Q: What does PBE give for Ta₃OsCu₂Si₃ in No. 38?
A: The cell volume V is 261.2 Å³ and the number of atoms in the cell is 18.

Q: What does HSEsol give for BaY₂Te₄ in No. 62?
A: The cell volume V is 965.7 Å³ and the number of formula units Z is 4.

Task: estimate the r2SCAN+rVV10 result for Sn₂Se₃S in No. 6.
Answer: cell volume V 153.2 Å³, number of formula units Z 1 and volume per atom 25.54 Å³

Q: What does PBE give for cubic antiperovskite Ca₃SnN?
A: The cell volume V is 118.0 Å³, the number of formula units Z is 1 and the volume per atom is 23.61 Å³.

Q: What does PBEsol give for InScO₃ in No. 12?
A: The cell volume V is 250.0 Å³ and the number of formula units Z is 4.

Task: estimate the r2SCAN+SOC result for CaTa₂Ru₃ in No. 123.
Answer: cell volume V (Z = 1) 103.0 Å³

Task: estimate the r2SCAN result for Y₅Al in No. 12.
Answer: cell volume V (Z = 2) 364.3 Å³

Q: What does r2SCAN give for Zr₂Ti₂Ru₃N₇ in No. 160?
A: The cell volume V (hexagonal axes, 42 atoms) is 434.8 Å³ and the volume per atom is 10.35 Å³.

Task: estimate the PET-OMAD-S (machine-learned potential) result for Zn₄S₃Se in No. 156.
Answer: cell volume V 159.9 Å³ and number of formula units Z 1

Q: What does GFN1-xTB (tight binding) give for InGa₄AlN₆ in No. 8?
A: The cell volume V is 323.9 Å³ and the number of atoms in the cell is 24.

Task: estimate the PBE+D3(BJ) result for SbB₅N₆ in No. 156.
Answer: cell volume V (12 atoms) 130.7 Å³

Task: estimate the LDA result for Sc2NiPd in Fm-3m.
Answer: cell volume V (Z = 4) 252.9 Å³

Task: estimate the MS0 result for BaAuIn₃ in No. 107.
Answer: cell volume V 273.9 Å³ and number of atoms in the cell 10

Q: What does MACE-MPA-0 (machine-learned potential) give for Cu2AlGaSeTe3 in Cm?
A: The cell volume V is 859.9 Å³ and the number of atoms in the cell is 32.

Task: estimate the r2SCAN result for BaLa14Y in Amm2.
Answer: cell volume V 1250 Å³, number of formula units Z 2 and volume per atom 39.05 Å³

Task: estimate the r2SCAN result for SrRhO₃ in No. 194.
Answer: cell volume V (Z = 2) 131.0 Å³

Task: estimate the r2SCAN+U result for ZnCoSi₂O₆ in No. 146.
Answer: cell volume V (hexagonal axes, 90 atoms) 1424 Å³

Q: What does HSE06 give for La₂GaAl₄Si in No. 38?
A: The cell volume V is 343.2 Å³ and the number of formula units Z is 2.

Task: estimate the r2SCAN result for La₂Y₂O in No. 123.
Answer: cell volume V (5 atoms) 134.7 Å³ and volume per atom 26.94 Å³

Task: estimate the r2SCAN+D4 result for C₆H₈N₂Se₂ in No. 14.
Answer: cell volume V (36 atoms) 411.4 Å³

Task: estimate the PET-OMAD-S (machine-learned potential) result for Ba2TaAs3 in Cmcm (remark: doubtful: it relaxed to a cell whose proportions differ from the given one's by over 8%).
Answer: cell volume V (Z = 4) 671.6 Å³

Q: What does SCAN give for silver indium sulfide (AgInS₂) in No. 166?
A: The cell volume V (hexagonal axes) is 237.5 Å³ and the number of formula units Z is 3.

Task: estimate the PBEsol result for KLaHfTiO₆ in No. 216.
Answer: cell volume V (40 atoms) 505.7 Å³

Task: estimate the r2SCAN result for Zr₁₁N₁₂ in No. 162.
Answer: cell volume V 295.8 Å³ and number of atoms in the cell 23

Task: estimate the MACE-MPA-0 (machine-learned potential) result for CoNiSi₂ in No. 31.
Answer: cell volume V (8 atoms) 94.48 Å³

Task: estimate the r2SCAN result for platinum diselenide (PtSe₂) in No. 166.
Answer: cell volume V (hexagonal axes, 9 atoms) 215.6 Å³ and volume per atom 23.96 Å³

Q: What does HSE06 give for LiTe in No. 2?
A: The cell volume V is 110.3 Å³ and the number of atoms in the cell is 4.

Task: estimate the r2SCAN result for Cu₄MgO₃ in No. 11.
Answer: cell volume V (48 atoms) 498.2 Å³ and volume per atom 10.38 Å³

Q: What does r2SCAN+U give for Sr₃Ca₂V₃O₁₃ in No. 2?
A: The cell volume V (Z = 2) is 606.1 Å³.

Q: What does SevenNet-0 (machine-learned potential) give for L12 ScPd3 in Pm-3m?
A: The cell volume V (Z = 1) is 64.70 Å³.

Q: What does rev-vdW-DF2 give for TaMo₂Se₄Te₂ in No. 156?
A: The cell volume V is 206.8 Å³ and the number of atoms in the cell is 9.

Task: estimate the RPBE result for TaGe2 in P6222.
Answer: cell volume V 150.4 Å³, number of formula units Z 3 and volume per atom 16.72 Å³